Simulation summary

compound  symmetry  case  functional  calculated electronic band gap [eV]  experiment
Rb₂PbSb₂  Ibam  -  HSE06  0.9  -
Ti₂Pd₃Au₃  R32  -  r2SCAN  0.0  -
CsCm₂Ti₂NbO₁₀  Cm  -  r2SCAN  2.0  -
TiCrRu₆  P4/mmm  -  HSE06  0.0  -
K₂Cu₃CoF₁₂  P1̄  -  HSE06  1.3  -
Sc₃PtO  Pm3̄m  -  HISS  0.0  -
CsInSe2  I-4m2  on the lattice of CsInTe2  DD-r2SCANH  1.7  unstrained CsInSe2 (phase not stated): band gap 2.81 eV
KUSe₄  C2/m  -  HSE06  1.5  -